First-principles data

Q: What does PET-MAD-S 1.6 (machine-learned potential) give for monoclinic SrAu3Sn2 (#12)?
A: The unit cell volume (24 atoms) is 558.9 Å³.

Q: What does r2SCAN+rVV10 give for trigonal SrZnSiS4 (#144)?
A: The unit cell volume (21 atoms) is 477.5 Å³.

Task: estimate the rVV10 result for MoSbBi (I4/mmm).
Answer: unit cell volume 317.6 Å³, number of atoms in the cell 12 and volume per atom 26.46 Å³

Q: What does GGA-PBE give for trigonal AlMoN2 (#164)?
A: The unit cell volume (Z = 1) is 37.33 Å³.

Task: estimate the PET-OMAD-S (machine-learned potential) result for Mo6BC3 (Amm2).
Answer: unit cell volume 217.8 Å³ and number of atoms in the cell 20

Q: What does r²SCAN give for orthorhombic MgPd5Au2 (#55)?
A: The unit cell volume is 250.2 Å³ and the number of atoms in the cell is 16.

Q: What does r²SCAN give for Fe6SnSi (P4/mmm)?
A: The unit cell volume is 101.1 Å³ and the number of atoms in the cell is 8.

Q: What does r2SCAN+rVV10 give for triclinic (NH4)4(H6TeO6)2(P4O12)·2H2O (#2)?
A: The unit cell volume is 639.2 Å³ and the number of atoms in the cell is 68.

Q: What does N12 give for monoclinic ZnGa2Te2Se2 (#5)?
A: The unit cell volume is 380.2 Å³ and the number of atoms in the cell is 14.

Task: estimate the GGA-PBEsol result for VMoN2 (P63/mmc).
Answer: unit cell volume 72.76 Å³ and number of atoms in the cell 8

Q: What does PET-OMat-S (machine-learned potential) give for tetragonal WMoO6 (#85)?
A: The unit cell volume is 225.8 Å³ and the number of formula units Z is 2.

Task: estimate the optB88-vdW result for tetragonal Cu3InAl2 (#123) (remark: doubtful: it relaxed to a cell whose proportions differ from the given one's by over 8%).
Answer: unit cell volume 90.47 Å³, number of formula units Z 1 and volume per atom 15.08 Å³

Q: What does r²SCAN give for orthorhombic Mn2CoGa (#44)?
A: The unit cell volume is 104.8 Å³ and the number of atoms in the cell is 8.

Q: What does r²SCAN give for cubic Ta3Zn3C (#227)?
A: The unit cell volume is 1586 Å³ and the number of formula units Z is 16.

Task: estimate the DFT-LDA result for rhombohedral MnFe2Al (#166).
Answer: unit cell volume (hexagonal axes) 127.7 Å³ and number of formula units Z 3

Task: estimate the MACE-MPA-0 (machine-learned potential) result for orthorhombic Ga2In2PAs3 (#25).
Answer: unit cell volume 207.4 Å³ and number of formula units Z 1

Task: estimate the PBE+D3(BJ) result for K2CaH2Cl2 (P4/mmm).
Answer: unit cell volume (7 atoms) 180.8 Å³ and volume per atom 25.82 Å³

Q: What does r2SCAN+D4+SOC give for In5N4P (R3m)?
A: The unit cell volume (hexagonal axes) is 515.4 Å³, the number of atoms in the cell is 30 and the volume per atom is 17.18 Å³.

Task: estimate the r2SCAN+rVV10 result for monoclinic TlTcBr6 (#12).
Answer: unit cell volume 483.2 Å³ and number of atoms in the cell 16

Q: What does DFT-LDA give for orthorhombic Ca2CdAsSb (#36)?
A: The unit cell volume is 522.1 Å³ and the number of atoms in the cell is 20.

Q: What does rVV10 give for rhombohedral SnSe2 (#166)?
A: The unit cell volume (hexagonal axes, Z = 3) is 248.4 Å³.

Task: estimate the r²SCAN result for orthorhombic MnRu (#62).
Answer: unit cell volume (8 atoms) 107.7 Å³

Q: What does PET-MAD-S 1.6 (machine-learned potential) give for orthorhombic In4As3Bi (#38)?
A: The unit cell volume (Z = 2) is 491.2 Å³ and the volume per atom is 30.70 Å³.

Q: What does GGA-PBEsol give for hexagonal WNiP (#189)?
A: The unit cell volume is 108.5 Å³ and the number of atoms in the cell is 9.

Q: What does r2SCAN+D4 give for CuAuGaBO4 (I-4)?
A: The unit cell volume is 167.9 Å³ and the number of atoms in the cell is 16.

Q: What does HSE give for orthorhombic Na3AsS4 (#31)?
A: The unit cell volume is 435.3 Å³ and the number of formula units Z is 2.

Task: estimate the GGA-PBEsol result for rhombohedral LaYAsSb (#160).
Answer: unit cell volume (hexagonal axes) 341.3 Å³ and number of formula units Z 3

Task: estimate the r²SCAN result for Ti3Cu2O (P4132).
Answer: unit cell volume (24 atoms) 301.4 Å³

Task: estimate the GGA-PBEsol result for ZrSn3S6Se2 (Cm).
Answer: unit cell volume (Z = 2) 573.3 Å³

Q: What does r2SCAN+U give for K2NiF4-type SrLaCoO4 (#107)?
A: The unit cell volume (Z = 2) is 177.8 Å³.

Task: estimate the r2SCAN+D4 result for triclinic AuS2I (#2).
Answer: unit cell volume (12 atoms) 334.8 Å³

Q: What does GGA-PBEsol give for monoclinic Ni7Ga3 (#12)?
A: The unit cell volume (20 atoms) is 223.2 Å³ and the volume per atom is 11.16 Å³.